According to MACE-MPA-0 (machine-learned potential), Pt$_{5}$SiAs (space group P4/mmm) (on the lattice of Ni5SiAs) (remark: without LO-TO splitting) has a highest optical phonon frequency at Γ of 417 cm-1. At the r2SCAN level, NiCo$_{7}$ (space group Fm-3m) shows a ρ of 9.09 g/cm^3, an E$_{hull}$ (compound itself excluded from the hull) of 17 meV per atom, a cohesive energy of 4.71 eV per atom and a D(E$_{F}$) of 0.77 per eV per atom. According to r2SCAN+U, MnFrF$_{4}$ (space group P4/n) has a distance to the convex hull of 0.0 meV per atom, a ρ of 5.63 g/cm^3 and a formation energy with SOC of -2.945 eV per atom. At the r2SCAN level, SnWV (space group I4/mmm) (remark: metallic, and in good metals electrons carry most of the heat) shows a bulk modulus divided by modulus of rigidity of 1.98, a P-wave velocity V$_{P}$ of 4.84 km/s, a transverse sound velocity of 2.66 km/s, a Debye-averaged speed of sound of 2.97 km/s, a characteristic Debye temperature Θ of 337 K and an amorphous limit of the lattice thermal conductivity of 0.82 W/(m K). At the r2SCAN level, Al$_{10}$Mn$_{3}$ (space group P6$_{3}$/mmc) shows a shear modulus G of 71.7 GPa, a Young's modulus E of 174 GPa, a Poisson's ratio σ of 0.22, a ρ of 3.75 g/cm^3, a bulk modulus of elasticity of 102 GPa and a Ranganathan–Ostoja-Starzewski anisotropy index of 0.03. As measured, it has a density of 3.708 g/cm³ (X-ray). At the HSE06 level, ZnMg$_{2}$O$_{3}$ (space group P-3m1) shows a calculated lowest direct bandgap of 5.08 eV. According to r2SCAN, CaYAl4 (space group F-43m) has a colour parameter L* of 82, a redness (a*) of -7, a b* of 1 and a chroma (C*$_{ab}$) of 7. At the r2SCAN+U+rVV10 level, C$_{6}$H$_{20}$CoN$_{2}$O$_{12}$ (space group P-1) shows a net magnetization of 0.11 T.